Calculated properties

formula, symmetry, theory, result
SrCaO2, "I41/amd, tetragonal", r2SCAN meta-GGA, modulus of elasticity in shear 68.0 GPa; modulus of elasticity 167 GPa; Poisson's ratio (μ) 0.23; density 4.27 g/cm^3; bulk modulus under hydrostatic loading 104 GPa; universal anisotropy index (5G_V/GR + KV/KR − 6) 0.03
Ca16Sn15AsO48, "P-1, triclinic", r2SCAN meta-GGA, modulus of elasticity in shear 88 GPa; modulus of elasticity 225 GPa
CsSc25Hf5Se32S16, "P2/m, monoclinic", r2SCAN+rVV10, modulus of elasticity in shear 16 GPa; modulus of elasticity 39 GPa
HfTe4, "P4/mcc, tetragonal", r2SCAN+rVV10, modulus of elasticity in shear 25.2 GPa; modulus of elasticity 60.1 GPa; Poisson's ratio (μ) 0.19; density 7.31 g/cm^3; bulk modulus under hydrostatic loading 32.2 GPa; universal anisotropy index (5G_V/GR + KV/KR − 6) 0.73
Li2SnSe3, Cc, r2SCAN+rVV10, modulus of elasticity in shear 12 GPa; modulus of elasticity 33 GPa
NaGe3P3, "Pmc21, orthorhombic", r2SCAN meta-GGA, modulus of elasticity in shear 21 GPa; modulus of elasticity 51 GPa
Sc3GaO, "C2/c, monoclinic", r2SCAN meta-GGA, modulus of elasticity in shear 45.7 GPa; modulus of elasticity 117 GPa; Poisson's ratio (μ) 0.28; density 4.11 g/cm^3; bulk modulus under hydrostatic loading 89.3 GPa; universal anisotropy index (5G_V/GR + KV/KR − 6) 1.6
Li3NiIr5Zn, "Cm, monoclinic", GGA-PBEsol, modulus of elasticity in shear 80 GPa; modulus of elasticity 210 GPa
MnPd7Ge2, "I4/mmm, tetragonal", r2SCAN meta-GGA, modulus of elasticity in shear 51.3 GPa; modulus of elasticity 139 GPa; Poisson's ratio (μ) 0.35; density 9.94 g/cm^3; bulk modulus under hydrostatic loading 157 GPa; universal anisotropy index (5G_V/GR + KV/KR − 6) 0.26
SrSnTe2, P4/mmm, r2SCAN+rVV10, modulus of elasticity in shear 22.8 GPa; modulus of elasticity 57.8 GPa; Poisson's ratio (μ) 0.27; density 5.54 g/cm^3; bulk modulus under hydrostatic loading 41.1 GPa; universal anisotropy index (5G_V/GR + KV/KR − 6) 2.6
Sc8Ge3SeS4, "R-3m, rhombohedral", r2SCAN meta-GGA, modulus of elasticity in shear 60.6 GPa; modulus of elasticity 148 GPa; Poisson's ratio (μ) 0.22; density 4.21 g/cm^3; bulk modulus under hydrostatic loading 88.9 GPa; universal anisotropy index (5G_V/GR + KV/KR − 6) 0.32
CaLu3AlSiO9, "P21/c, monoclinic", r2SCAN meta-GGA, modulus of elasticity in shear 70.7 GPa; modulus of elasticity 181 GPa
Sn2TeSe6, "C2/m, monoclinic", r2SCAN+rVV10, modulus of elasticity in shear 17.7 GPa; modulus of elasticity 44.6 GPa; Poisson's ratio (μ) 0.26; density 5.74 g/cm^3; bulk modulus under hydrostatic loading 24.8 GPa; universal anisotropy index (5G_V/GR + KV/KR − 6) 3.2
NiZn2Ga, "P63/mmc, hexagonal", r2SCAN meta-GGA, modulus of elasticity in shear 58.9 GPa; modulus of elasticity 152 GPa; Poisson's ratio (μ) 0.29; density 7.85 g/cm^3; bulk modulus under hydrostatic loading 123 GPa; universal anisotropy index (5G_V/GR + KV/KR − 6) 0.11
La7V8O24, "P1, triclinic", r2SCAN meta-GGA, modulus of elasticity in shear 83 GPa; modulus of elasticity 217 GPa
Ba4SrSb3O12, "Im-3m, cubic", r2SCAN meta-GGA, modulus of elasticity in shear 73.3 GPa; modulus of elasticity 184 GPa; Poisson's ratio (μ) 0.26; density 6.46 g/cm^3; bulk modulus under hydrostatic loading 127 GPa; universal anisotropy index (5G_V/GR + KV/KR − 6) 0.15